Computed values

r2SCAN+rVV10 gives BaTmAuTe3 (Cmcm) (remark: 4f levels left out) a calculated E_g of 0.85 eV. DFT-r2SCAN predicts that AuCoSe2 (P2_1/m) has a Fermi-level DOS projected onto Co 3d orbitals (per eV per Co atom) of 0.066, a Fermi-level DOS projected onto Au 5d orbitals (per eV per Au atom) of 0.010 and a Fermi-level DOS projected onto Se 4p orbitals (per eV per Se atom) of 0.044. DFT-r2SCAN predicts that AtH2La (Pmmn) has an electron effective mass along [001] of 0.31 mₑ, an electron effective mass along a of 0.71 mₑ and an electron effective mass along b of 2.3 mₑ. DFT-r2SCAN predicts that PdRh2Sc4Sn (R-3m) has an unscreened Drude ħω_p of 3.78 eV, a minimum unscreened plasma energy over polarizations of 3.49 eV, an energy of the lowest-lying plasmon of 12.94 eV, a Q_LSP (−ε′/ε″) at 633 nm of 0.15, an opaque-surface solar absorptance α_sol of 43 % and a fraction of daylight transmitted by a 10-nm-thick film of 50 %. r2SCAN+U+rVV10 gives Cl7NiRb2 (C2/c) a Ni atomic magnetic moment μ(Ni) of 1.12 Bohr magnetons. DFT-r2SCAN gives ordered Sr0.5Ca0.5Au2 (P6/mmm) an average Bader charge of Sr of 1.48 e, an average Bader charge of Ca of 1.46 e and an average Bader charge of Au of -0.73 e. DFT-HSE06 gives Cs2H3Rb (P-3m1) a calculated direct band gap of 3.36 eV and a bandgap calculated with spin–orbit coupling (SOC) of 3.34 eV. DFT-r2SCAN predicts that Co2SnZr2 (Cmmm) has a zirconium electric field gradient (V_zz) of -4.68 ×10²¹ V/m², an asymmetry parameter of the electric field gradient at Zr of 0.05, a size of the Zr NMR quadrupolar coupling C_Q of 19.9 MHz, a highest Zr NQR frequency of 5.97 MHz, a cobalt electric field gradient (V_zz) of 4.32 ×10²¹ V/m² and an asymmetry parameter of the electric field gradient at Co of 0.91. DFT-r2SCAN gives Nb3Sn2Ti2 (C2/m) a color coordinate L* of 78, a CIELAB a* (+ red, − green) of 1, a b* coordinate in CIELAB colour space of 2 and a C* (CIELAB color) of 3. DFT-PBEsol predicts that F6NbV (I4/mmm) (+0.5% uniaxial deformation along [110]) has a calculated E_g of 0.00 eV. HSE06 + spin-orbit coupling gives holes in C8H8CaO8 (P-1) (remark: The holes are so heavy that they may hop rather than move in bands, which the calculation assumes) an absolute Seebeck coefficient S(T = 300 K) at doping level N = 1e+18 cm⁻³ of 729 μV/K, an absolute Seebeck coefficient S(T = 300 K) at doping level N = 1e+19 cm⁻³ of 531 μV/K, an absolute Seebeck coefficient S(T = 300 K) at doping level N = 1e+20 cm⁻³ of 331 μV/K and an absolute Seebeck coefficient S(T = 300 K) at doping level N = 1e+21 cm⁻³ of 114 μV/K. DFT-r2SCAN gives P3SY4 (I4/mmm) a sulfur electric field gradient (V_zz) of -0.02 ×10²¹ V/m². PBE0, of the electrons alone, at long wavelengths predicts that Ba2Hf3O8 (C2/m) has a linear birefringence of 0.106 and a refraction index of 1.853. DFT-r2SCAN predicts that Ca4Ni (Pm-3m) has an absorption cross section per unit volume of a small sphere in water from 400 to 700 nm of 46 μm²/μm³ and an absorption cross section per unit volume of a small sphere in water from 700 to 1350 nm of 6.3 μm²/μm³. DFT-r2SCAN gives CsF8GaSn2 (P-1) a VB1–VB2 splitting of 1.13 eV. DFT-r2SCAN predicts that an isolated Al impurity in N6Nb5 (P6_3/mcm) (remark: it replaces Nb) has a dissolution enthalpy under solute-saturated conditions of 0.25 eV and a volume change ΔV of -4.2 Å³ per solute atom. DFT-r2SCAN predicts that BaH6Zn2 (C2/m) has an effective electron mass at 2° to the a* axis of 0.32 mₑ, an effective electron mass at 2° to the c direction of 0.42 mₑ and an electron effective mass along b of 0.57 mₑ. GW (G0W0 from r2SCAN) predicts that GePtS2Se2 (Imm2) (same cell size and shape as SnPtS2Se2) has a calculated minimum direct band gap of 1.151 eV. DFT-r2SCAN gives AsLaNRu (P4/nmm) (remark: metallic, and in good metals electrons carry most of the heat) a K/μ of 1.96, a speed of sound (longitudinal) of 5.74 km s⁻¹, a S-wave velocity V_S of 3.16 km s⁻¹, an average acoustic velocity of 3.53 km s⁻¹, a Debye temperature T_D of 406 K and a κ_min of 1.0 W m-1 K-1. DD-RSH-CAM gives P on O's site in Dy2O3 (Ia-3) (remark: further charges may be stable; 4f levels left out) a (+1/−1) defect level above the top of the valence band of 4.49 eV and a (+1/−1) defect level below the bottom of the conduction band of 2.42 eV. r2SCAN+rVV10 with HSE06 band edges gives BaZrN2(001) (P4/nmm) grown on PrScO3(101) (Pnma) (remark: 4f levels left out) a hole barrier from BaZrN2 into PrScO3 of 2.00 eV and an electron barrier from PrScO3 into BaZrN2 of -2.08 eV. DFT-r2SCAN gives AsScZr (P4/nmm) an unscreened Drude ħω_p of 3.58 eV, a minimum unscreened plasma energy over polarizations of 2.13 eV, an energy of the lowest-lying plasmon of 17.37 eV, an opaque-surface solar absorptance α_sol of 50 %, a fraction of daylight transmitted by a 10-nm-thick film of 37 % and a width of the hyperbolic region of 0.00 eV. DFT-r2SCAN predicts that AtO7Sr3 (Cm) has a saturation magnetisation μ_0M_s of 0.065 T. DFT-r2SCAN predicts that Pd3PtSi4 (Pm) has an unscreened Drude ħω_p of 5.17 eV, a minimum unscreened plasma energy over polarizations of 4.62 eV, an energy of the lowest-lying plasmon of 20.13 eV, an opaque-surface solar absorptance α_sol of 47 %, a fraction of daylight transmitted by a 10-nm-thick film of 27 % and a width of the hyperbolic region of 0.00 eV. PET-OMAD-S+D3(BJ) (machine-learned potential) gives BeMg2Te5Zn2 (R3m) a mean atomic volume of 27.7 A^3/atom. DFT-r2SCAN predicts that Rb2TlInO4 (P2/m) (-1% biaxial strain in the (010) plane) has a strain-induced change in total energy of 1.597 meV/atom and a mean in-plane stress σ_∥ (positive = tensile) of -1.605 GPa. DFT-r2SCAN gives N4TaTi3 (Pm-3m) a K_0 of 313 GPa. DFT-HSE06 gives BaCd2O5Sr2 (C2/m) (remark: doubtful) a hole effective mass m_h* harmonically averaged over directions of 1.530 mₑ. DFT-r2SCAN predicts that Sm3Si6N11 (P4bm) (remark: without LO-TO splitting) has a highest Γ-point phonon frequency of 1181 cm⁻¹. DFT-PBEsol gives AgF4H2K (I422) a mean atomic volume of 12.0 A^3/atom. DFT-r2SCAN predicts that AgAsPd2 (Cmcm) has a Fermi-level DOS projected onto Pd 4d orbitals (per eV per Pd atom) of 0.25, a Fermi-level DOS projected onto Ag 4d orbitals (per eV per Ag atom) of 0.046, a Fermi-level DOS projected onto As 4s orbitals (per eV per As atom) of 0.057 and a Fermi-level DOS projected onto As 4p orbitals (per eV per As atom) of 0.45. r2SCAN+rVV10 gives CoTeBr (R3m) a basal-plane hole effective mass of 2.3 mₑ and a m*_h,∥c of 9.2 mₑ.